Simulation summary

Calculations on Mg2InTaO6 (R3) with r²SCAN yield an energy of formation of -2.74 eV/atom.
With r²SCAN+U, we obtain for Ag3NiPd3O8 (C2/m) a log moment slope with log volume of -0.44 and a hydrostatic bulk modulus of 89.4 GPa.